1. Bi2ZnS4 (space group Fd-3m): r²SCAN+rVV10 ΔE_hull 91 meV per atom, E_coh 3.24 eV per atom, mass per unit volume 5.88 g cm⁻³, DFT+SOC formation energy -0.412 eV per atom
2. trigonal BaMg5Bi4 (space group P-3m1): Meep, on r²SCAN with the gap of HSE06 wire-grid polarisation extinction ratio for 193 nm light 7.8 dB, wire-grid polarizer transmittance at 193 nm 26 %